Calculations on Bi2MgMnS4Cl2 [C2/m] with r2SCAN yield a field gradient Vzz (Cl) of -4.87 ×10²¹ V/m², a field gradient's asymmetry (Cl) of 0.66, a quadrupole coupling size (Cl) of 9.63 MHz and a highest NQR line (Cl) of 5.15 MHz.

Calculations on PdFeCa2O6 [C2/m, no. 12] with r2SCAN+U yield a field gradient Vzz (Ca) of -2.74 ×10²¹ V/m², a field gradient's asymmetry (Ca) of 0.48, a quadrupole coupling size (Ca) of 2.70 MHz, a highest NQR line (Ca) of 0.566 MHz, a field gradient Vzz (Fe) of -1.10 ×10²¹ V/m² and a field gradient's asymmetry (Fe) of 0.37.

Calculations on C9H25IN3NaO [C2/m] with r2SCAN+rVV10 yield a field gradient Vzz (Na) of 1.09 ×10²¹ V/m², a field gradient's asymmetry (Na) of 0.53, a quadrupole coupling size (Na) of 2.75 MHz, a highest NQR line (Na) of 1.44 MHz, a field gradient Vzz (O) of -13.6 ×10²¹ V/m² and a field gradient's asymmetry (O) of 0.81.

With r2SCAN, we obtain for PdPt2Al2 [P4/mbm] a field gradient Vzz (Pd) of 2.51 ×10²¹ V/m², a field gradient's asymmetry (Pd) of 0.00, a quadrupole coupling size (Pd) of 40.1 MHz, a highest NQR line (Pd) of 12.0 MHz, a field gradient Vzz (Al) of -2.45 ×10²¹ V/m² and a field gradient's asymmetry (Al) of 0.70.